r2SCAN run on Hf2Rh6C (#225) finished: C11 = 365 GPa, C12 = 191 GPa, C44 = 127 GPa
r2SCAN run on KLi3GeO4 (#2) finished: C44 = 39.5 GPa, C55 = 43.3 GPa, C66 = 47.4 GPa, C14 = 2.3 GPa, C15 = 8.9 GPa, C16 = 6.8 GPa
r2SCAN+rVV10 run on C4H4N2S2 (#14) finished: C46 = -1.2 GPa
r2SCAN run on ZrNbSnC (#164) finished: C11 = 231 GPa, C12 = 70.9 GPa, C13 = 115 GPa, C33 = 262 GPa, C44 = 107 GPa, C14 = -1.1 GPa
r2SCAN run on V3Cr (Immm) (remark: elastically unstable) finished: C44 = 101 GPa, C55 = 37.6 GPa, C66 = -6.1 GPa
r2SCAN run on SrAuGe (#187) finished: C11 = 124 GPa, C12 = 51.9 GPa, C13 = 45.3 GPa, C33 = 52.0 GPa, C44 = 27.4 GPa
r2SCAN run on Y2AgSi2 (#12) finished: C11 = 143 GPa, C12 = 71.3 GPa, C13 = 51.7 GPa, C22 = 170 GPa, C23 = 49.7 GPa, C33 = 183 GPa
r2SCAN run on SrLaAgSi3 (#69) finished: C11 = 168 GPa, C12 = 37.4 GPa, C13 = 47.2 GPa, C22 = 109 GPa, C23 = 36.3 GPa, C33 = 164 GPa